Calculated properties

Compound  Space group  Case  Functional  Remark  Result
MgKBO3  #198  neutral vacancy on the O sublattice, O-rich  r2SCAN meta-GGA  -  ΔEf 6.37 eV
Td-TaIrTe4 (001) deposited on rock-salt KF (100)  -  -  r2SCAN+rVV10  this method failed a lab check: work of separation  W_sep 0.20 J/m^2